Simulation summary

Q: What does r²SCAN+rVV10 give for Tl3Se2F [#15]?
A: The volume of the conventional unit cell (24 atoms) is 613.0 Å³.

Q: What does PBE give for In3PAs2 [P3m1]?
A: The volume of the conventional unit cell is 170.1 Å³ and the number of formula units Z is 1.